Calculated properties

r²SCAN+rVV10 and r²SCAN predicts that Rb₂S₂ (No. 71) has a Fröhlich polaron constant α of conduction electrons of 3.02, an electron polaron binding energy of 69 meV, a conduction-band polaron mass of 1.3 mₑ, a hole Fröhlich coupling constant of 5.23, a hole-polaron binding energy Eb of 124 meV and a hole polaron effective mass of 10 mₑ.
r²SCAN+rVV10 and r²SCAN gives K₂AgBi (No. 63) a Fröhlich polaron constant α of conduction electrons of 0.716, an electron polaron binding energy of 9.5 meV, a conduction-band polaron mass of 0.25 mₑ, a hole Fröhlich coupling constant of 1.84, a hole-polaron binding energy Eb of 25 meV and a hole polaron effective mass of 2.1 mₑ.
DFT (r2SCAN) gives NdHO (No. 129) a Fröhlich polaron constant α of conduction electrons of 1.43, an electron polaron binding energy of 124 meV, a conduction-band polaron mass of 0.68 mₑ, a hole Fröhlich coupling constant of 1.60, a hole-polaron binding energy Eb of 138 meV and a hole polaron effective mass of 0.86 mₑ.
DFT (r2SCAN) gives Ca₂MgN₂ (No. 14) a Fröhlich polaron constant α of conduction electrons of 0.861, an electron polaron binding energy of 57 meV, a conduction-band polaron mass of 0.35 mₑ, a hole Fröhlich coupling constant of 2.04 and a hole-polaron binding energy Eb of 136 meV.
DFT (r2SCAN) predicts that SmMoO₄Cl (No. 12) has a Fröhlich polaron constant α of conduction electrons of 3.76, an electron polaron binding energy of 187 meV, a conduction-band polaron mass of 3.4 mₑ and a mean LO phonon frequency ωLO of 47 meV.
r²SCAN+rVV10 and r²SCAN gives CHKN₄O (No. 14) a Fröhlich polaron constant α of conduction electrons of 7.83, a hole Fröhlich coupling constant of 8.21 and a mean LO phonon frequency ωLO of 36 meV.
r²SCAN+rVV10 and r²SCAN gives C₄H₆CdClN₂O₄P (No. 2) a Fröhlich polaron constant α of conduction electrons of 9.82 and a mean LO phonon frequency ωLO of 46 meV.
r²SCAN+rVV10 and r²SCAN gives SrAg₂Se₂ (No. 164) a Fröhlich polaron constant α of conduction electrons of 0.621, an electron polaron binding energy of 13 meV, a conduction-band polaron mass of 0.15 mₑ, a hole Fröhlich coupling constant of 1.26, a hole-polaron binding energy Eb of 27 meV and a hole polaron effective mass of 0.78 mₑ.
DFT (r2SCAN) gives SrGe3S4 (Pm) a Fröhlich polaron constant α of conduction electrons of 0.897, an electron polaron binding energy of 23 meV, a conduction-band polaron mass of 0.36 mₑ, a hole Fröhlich coupling constant of 1.44, a hole-polaron binding energy Eb of 38 meV and a hole polaron effective mass of 1.3 mₑ.
r²SCAN+rVV10 and r²SCAN predicts that AgAlTeSe (No. 24) has a Fröhlich polaron constant α of conduction electrons of 0.318, an electron polaron binding energy of 9.4 meV, a conduction-band polaron mass of 0.17 mₑ, a hole Fröhlich coupling constant of 0.667, a hole-polaron binding energy Eb of 20 meV and a mean LO phonon frequency ωLO of 29 meV.